Computed values

According to the study of adsorption in HSE06 (starting from r2SCAN's structures), the (101) surface of Sr5Ga6O14 (P21/c) has a ΔE_F* (HSE06) of 1.17 eV.